Calculated properties

Q: What does optB88-vdW give for Fe1 Mn1 Ni5 Pt1 (P4/mmm) (remark: another spin order may be lower)?
A: The magnetic moment per formula unit is 9.66 μB.

Q: What does HSE06 give for Ca3 N1 P1 (Pm-3m)?
A: The magnetic moment per formula unit is 0.00 μB.

Q: What does HSE06 give for Hf2 Te8 V1 Zr1 (P-3m1) (remark: another spin order may be lower)?
A: The magnetic moment per formula unit is 1.24 μB.

Q: What does LDA give for Cl3 Mn2 N3 Sc2 (P-6m2) (remark: another spin order may be lower)?
A: The magnetic moment per formula unit is 6.77 μB.

Task: estimate the r²SCAN result for Mg24Pt16Zn9 (R3m).
Answer: magnetic moment per formula unit 0.00 μB

Q: What does LDA give for B4 Co1 Fe3 (Pm) (remark: other calculations of this phase find no net moment)?
A: The magnetic moment per formula unit is 3.47 μB.

Task: estimate the optB88-vdW result for Co1 Ni1 Pd1 (P3m1) (remark: another spin order may be lower).
Answer: magnetic moment per formula unit 2.69 μB

Q: What does r²SCAN give for chromia (R-3c)?
A: The magnetic moment per formula unit is 0.00 μB.

Task: estimate the r²SCAN result for La1 Mg2 Mn1 N4 (Pmn2₁).
Answer: magnetic moment per formula unit 2.0 μB

Q: What does SCAN+rVV10 give for Co1 Pd4 Zn1 (P4/mmm) (remark: another spin order may be lower)?
A: The magnetic moment per formula unit is 2.75 μB.

Task: estimate the r2SCAN+U result for iron(III) niobate (C2/m).
Answer: magnetic moment per formula unit 0.00 μB

Task: estimate the r²SCAN result for Ba2 N8 Si5 (R3m).
Answer: magnetic moment per formula unit 0.00 μB

Task: estimate the HSE06 result for Mg2GdPd (I4/mmm).
Answer: magnetic moment per formula unit 0.00 μB

Q: What does r2SCAN+rVV10 give for Br1 I4 K5 (Immm)?
A: The magnetic moment per formula unit is 0.00 μB.

Task: estimate the PBEsol result for Co6SiSb (P4/mmm) (remark: another spin order may be lower).
Answer: magnetic moment per formula unit 1.53 μB

Q: What does r²SCAN give for Ra2BaLaPd4 (Pmm2)?
A: The magnetic moment per formula unit is 0.00 μB.